Computed values

PET-OMat-S (machine-learned potential) gives ordered Zn0.5Mg0.5Se0.25Te0.75 (R3m, #160) a formation enthalpy of -0.7 eV atom⁻¹. DFT-r2SCAN gives Ni5O6 (C2/m, #12) an equilibrium crystal shape (ECS) elongation of 1.01, an equilibrium morphology flatness of 1.13, a dominant facet family's share of the equilibrium crystal shape (ECS) area of 52.2 %, a Wulff-shape surface energy Σγ_hkl A_hkl/ΣA_hkl of 1.05 J/m2 and an E_f of a 5 nm nanoparticle of -1.015 eV atom⁻¹. r2SCAN + spin-orbit coupling predicts that Mg3Zr2TiN6 (C2/m, #12) (remark: The undoped crystal's own electrons and holes change the coefficient by 10 μV/K or more up to 10¹⁸ per cm³ at 900 K, and the second set's often at heavier doping and lower temperature too. Those values hang on the gap, and on giving electrons and holes the same relaxation time. r2SCAN usually makes a gap too narrow. HSE06 gives these bands a gap of 1.72 eV) has an undoped electrical conductivity over relaxation time along the best-conducting direction at 600 K of 0.00025 ×10¹⁸ per Ω m s, an undoped electrical conductivity over relaxation time along the best-conducting direction at 900 K of 0.018 ×10¹⁸ per Ω m s, a second-largest eigenvalue of the σ/τ tensor at zero doping and 600 K of 0.00023 ×10¹⁸ per Ω m s, a second-largest eigenvalue of the σ/τ tensor at zero doping and 900 K of 0.016 ×10¹⁸ per Ω m s, an undoped electrical conductivity over relaxation time along the third principal axis at 600 K of 0.00017 ×10¹⁸ per Ω m s and an undoped electrical conductivity over relaxation time along the third principal axis at 900 K of 0.013 ×10¹⁸ per Ω m s. HSE06 + spin-orbit coupling gives holes in low-cristobalite AlPO4 (C2221) an absolute Seebeck coefficient S(T = 300 K) at doping level N = 1e+18 cm⁻³ of 629 μV K⁻¹, an absolute Seebeck coefficient S(T = 300 K) at doping level N = 1e+19 cm⁻³ of 432 μV K⁻¹, an absolute Seebeck coefficient S(T = 300 K) at doping level N = 1e+20 cm⁻³ of 246 μV K⁻¹ and an absolute Seebeck coefficient S(T = 300 K) at doping level N = 1e+21 cm⁻³ of 130 μV K⁻¹. r2SCAN+rVV10 predicts that K2LiBi (Cmcm, #63) has a formation energy relative to the convex hull of 5 meV atom⁻¹, an atomisation energy per atom of 2.05 eV atom⁻¹, a crystallographic density D_x of 3.33 g/cm³ and a ΔH_f (incl. SOC) of -0.538 eV atom⁻¹. DFT-HSE06 gives the (01-15) surface of SrNi2(AsO4)2 (R-3) (ending in O over 2 O, from the bulk band edges) a valence band maximum below the vacuum level of 8.6 eV. DFT-r2SCAN gives BaMgIn3 (I-4m2) a density of states N(E) averaged over approximately E_F ± 0.2 eV of 0.309 states/eV per atom. DFT-r2SCAN predicts that ZnTiSiO5 (Cc, #9) has a static k value of 14. DFT-r2SCAN predicts that KSmP2S6 (P21) has a zz component of the K electric-field-gradient tensor in its principal axis system of 0.54 ×10²¹ V/m², a (V_xx − V_yy)/V_zz at the K site of 0.67, an unsigned quadrupole coupling constant (QCC) of K of 0.786 MHz and a highest nuclear quadrupole resonance frequency of potassium of 0.421 MHz. DFT-r2SCAN predicts that Co2AlSi (P4/mmm, #123) has a fractional change in magnetic moment per fractional change in volume of 1.02 and a hydrostatic bulk modulus of 212 GPa. r2SCAN+rVV10 predicts that VNiAs (Pnma) has a V/N of 13 Å^3/atom. DFT-r2SCAN gives CaEu2UN4 (I4/mmm, #139) a calculated SOC-corrected band gap of 0.00 eV. r2SCAN+rVV10 predicts that ZrCl3 (P63/mcm) has a zz component of the Zr electric-field-gradient tensor in its principal axis system of -13.3 ×10²¹ V/m², a (V_xx − V_yy)/V_zz at the Zr site of 0.00, an unsigned quadrupole coupling constant (QCC) of Zr of 56.6 MHz, a highest nuclear quadrupole resonance frequency of zirconium of 17.0 MHz, a zz component of the Cl electric-field-gradient tensor in its principal axis system of -4.17 ×10²¹ V/m² and a (V_xx − V_yy)/V_zz at the Cl site of 0.41. MACE-MPA-0 (machine-learned potential) gives pyrochlore Lu2V2O7 (P = 6 GPa) a lowest optical-branch frequency at the BZ center (negative for an imaginary mode) of 61.96 1/cm. DFT-r2SCAN predicts that Ca2Ni2In (Cmmm, #65) has an ε″ (interband, 0.5 eV) of 50, an ε″ (interband, 0.75 eV) of 31, an ε″ (interband, 1 eV) of 27, an ε″ (interband, 1.25 eV) of 21, an ε″ (interband, 1.5 eV) of 19 and an ε″ (interband, 2 eV) of 15. DFT-HSE06 predicts that nickel carbodiimide (P-6m2, #187) (P = 4 GPa) has a maximum site-projected spin moment of 1.546 Bohr magnetons. DFT-r2SCAN gives ZnBeSe2 (Cm) (remark: without LO-TO splitting) a top zone-centre optical mode of 512 1/cm. DFT-r2SCAN predicts that NaMoO3(IO3) (P2_1, #4) has a zz component of the Na electric-field-gradient tensor in its principal axis system of 0.85 ×10²¹ V/m², a (V_xx − V_yy)/V_zz at the Na site of 0.76, an unsigned quadrupole coupling constant (QCC) of Na of 2.15 MHz, a highest nuclear quadrupole resonance frequency of sodium of 1.17 MHz, a zz component of the Mo electric-field-gradient tensor in its principal axis system of -6.55 ×10²¹ V/m² and a (V_xx − V_yy)/V_zz at the Mo site of 0.80. DFT-r2SCAN gives CrPd3Au12 (P4/mmm, #123) a magnitude of the Cr spin magnetic moment with spin-orbit coupling of 3.84 Bohr magnetons. HISS predicts that a RuTlTeO6(11-20) slab (P312, #149) (t_film = 7.9 Å) (remark: doubtful: it includes the strain energy of another functional's geometry) has a surface energy of 1.0 J/m2. DFT-r2SCAN predicts that Ba5Sr2Nb3O15 (I4, #79) has a nearest-neighbour Nb–O distance of 1.85 Å, a nearest-neighbour Sr–O distance of 2.43 Å and a nearest-neighbour Ba–O distance of 2.68 Å. HSE06 + spin-orbit coupling predicts that free carriers (electrons) in Ba2ZnAsN (P2_1/m, #11) has a peak thermoelectric power factor per relaxation time at 300 K of 15 ×10¹⁰ W/(m K² s), a peak thermoelectric power factor per relaxation time at 600 K of 35 ×10¹⁰ W/(m K² s) and a peak thermoelectric power factor per relaxation time at 900 K of 51 ×10¹⁰ W/(m K² s). r2SCAN shifted to the HSE06 gap predicts that RbK2CoH6 (Fm-3m, #225) has a lowest photon energy with direct absorption coefficient α_dir ≥ 10 μm⁻¹ of 6.38 eV, an α at 589 nm (direct transitions only) of 0.00 per μm and an ideal solar conversion efficiency of a 0.5 micron thick PV cell without phonon-assisted absorption of 0.0 %. DFT-r2SCAN predicts that Sr6SnO8 (Fm-3m, #225) has an effective mass of electrons of 0.41 m_e. DFT-r2SCAN gives largely disordered PtTi on amorphous HfO2 with 4.5 O/nm² between them (remark: a learned potential made the glass; this method failed its lab check) an effective work function of 4.096 eV. DFT-r2SCAN predicts that Sb4O7 (P-1, #2) has a 5s-projected electron count per Sb site in the occupied bands of 1.4, an antimony 5s band centre (filled states only, valence band top at zero) of -6.41 eV, a 5p-projected electron count per Sb site in the occupied bands of 1.4, an antimony 5p band centre (filled states only, valence band top at zero) of -4.04 eV, a 2p-projected electron count per O site in the occupied bands of 5.0 and an oxygen 2p band centre (filled states only, valence band top at zero) of -3.18 eV. r2SCAN+rVV10 predicts that C4H10N4O2 (P-1, #2) has a formation energy relative to the convex hull of 67 meV atom⁻¹, an atomisation energy per atom of 4.39 eV atom⁻¹ and a crystallographic density D_x of 1.51 g/cm³. DFT-r2SCAN predicts that Y3CrGa3Ge2 (P-62m, #189) has a magnetization M of 0.0 μ_B/atom. DFT-r2SCAN predicts that HfAl7 (Fm-3m, #225) has a bare conduction-electron plasma energy E_p of 6.55 eV, a position of the lowest plasmon resonance of 16.17 eV, a localized surface plasmon resonance quality factor −ε_1/ε_2 at 633 nm of 1.4, a total solar absorptance of an opaque surface of 20 %, a visible light transmittance of a 10 nm film of 18 % and an average interband contribution to Im(ε) in the 800–2500 nm range of 83. r2SCAN with HSE06 band edges gives antisite Y on the Ti sublattice in orthorhombic Y2TiO5 (Pnma, #62) a zero-phonon line (ZPL) for electron capture at q = 0 of 4.02 eV, a relaxation energy for electron capture in charge state 0 of 1.34 eV, a mean phonon energy ħω for electron capture at q = 0 of 52 meV, a lower bound to the Huang-Rhys S factor for electron capture at a centre in charge state 0 of 25.8, a classical electron capture barrier ΔE_b (initial charge 0) of 1.34 eV and a free-to-bound emission peak (radiative electron capture, initial q = 0) of 2.68 eV. DFT-PBEsol gives chalcopyrite ZnSnAs2 (I-42d) (+0.5% biaxial strain in the (001) plane) (remark: without LO-TO splitting) a top zone-centre optical mode of 236 1/cm. DFT-r2SCAN predicts that HfVPt6 (P4/mmm, #123) has a (V_xx − V_yy)/V_zz at the Hf site of 0.00, a zz component of the V electric-field-gradient tensor in its principal axis system of 0.70 ×10²¹ V/m² and a (V_xx − V_yy)/V_zz at the V site of 0.00.